Task: estimate the r²SCAN result for monoclinic As3 Ga4 Sb1 in Pm, no. 6.
Answer: conventional cell volume (8 atoms) 193.7 Å³ and volume per atom 24.22 Å³

Q: What does SCAN give for tetragonal yttrium nickel mercury silicide (YNiHgSi2) in I-4m2, no. 119?
A: The conventional cell volume is 169.8 Å³, the number of formula units Z is 2 and the volume per atom is 16.98 Å³.

Q: What does r²SCAN give for monoclinic Ge3 In1 N3 in C2/m, no. 12?
A: The conventional cell volume (Z = 4) is 470.1 Å³ and the volume per atom is 16.79 Å³.

Task: estimate the r²SCAN+rVV10 result for cubic tin lead telluride (SnPb3Te4) in Pm-3m, no. 221.
Answer: conventional cell volume (Z = 1) 268.6 Å³ and volume per atom 33.58 Å³

Q: What does r²SCAN+rVV10 give for triclinic C14H16N6NiO4S2 in P-1, no. 2?
A: The conventional cell volume is 439.5 Å³ and the number of formula units Z is 1.

Task: estimate the r²SCAN result for orthorhombic vanadium ruthenium oxide (VRu3O8) in Immm, no. 71.
Answer: conventional cell volume (Z = 2) 246.6 Å³ and volume per atom 10.28 Å³

Q: What does HSE give for tetragonal iridium palladium silicide (IrPd5Si3) in I-4m2, no. 119?
A: The conventional cell volume (Z = 2) is 270.5 Å³.

Task: estimate the r²SCAN+D3(BJ)-ATM result for tetragonal strontium zinc chloride (SrZnCl4) in I4_1/a, no. 88.
Answer: conventional cell volume 600.9 Å³, number of formula units Z 4 and volume per atom 25.04 Å³